According to PET-OMat-S (machine-learned potential), rhombohedral AlCo<sub>2</sub>Cu<sub>4</sub> in R3m, #160 has a lowest zone-centre optic mode frequency (negative when imaginary) of 53.54 cm-1.

According to PET-MAD-S 1.6 (machine-learned potential), SrNa6F8 in R-3 has a lowest zone-centre optic mode frequency (negative when imaginary) of 95.54 cm-1.

According to PBEsol, monoclinic Bi<sub>3</sub>Fe<sub>2</sub>Pd<sub>2</sub>SbZr<sub>4</sub> in C2, #5 (constrained to the Zr<sub>4</sub>Fe<sub>2</sub>Ni<sub>2</sub>Bi<sub>3</sub>Sb lattice) has a lowest zone-centre optic mode frequency (negative when imaginary) of 85.46 cm-1.

At the MACE-MPA-0 (machine-learned potential) level, tetragonal AuHf in P4/nmm, #129 shows a lowest zone-centre optic mode frequency (negative when imaginary) of 94.03 cm-1.

At the PBEsol level, triclinic Cu<sub>2</sub>S<sub>3</sub>SeSiSr in P1, #1 ((001) biaxial strain, ε = +0.8%) shows a lowest zone-centre optic mode frequency (negative when imaginary) of 35.69 cm-1, a ⟨ε<sub>∞</sub>⟩ of 7.046 and a direction-averaged n(0) of 2.654.

At the PBEsol level, monoclinic Ca<sub>5</sub>O<sub>6</sub>Sr in C2/m, #12 shows a lowest zone-centre optic mode frequency (negative when imaginary) of 150.9 cm-1, a ⟨ε<sub>∞</sub>⟩ of 3.864 and a direction-averaged n(0) of 1.966.

At the PET-OMAD-S (machine-learned potential) level, SrCuSeF in P4/nmm (-2% uniaxial strain along [110]) shows a lowest zone-centre optic mode frequency (negative when imaginary) of 50.44 cm-1.

According to PBEsol, ZrHfRu2 in P4/mmm has a lowest zone-centre optic mode frequency (negative when imaginary) of 100.7 cm-1, an ab-plane electron-phonon resistivity at 300 K of 6.398 μΩ·cm, a phonon-limited resistivity along the c axis at 300 K of 6.661 μΩ·cm, a dimensionless electron–phonon coupling λ<sub>el</sub>-ph of 0.149 and an electron mean free path at 300 K of 36.20 nm.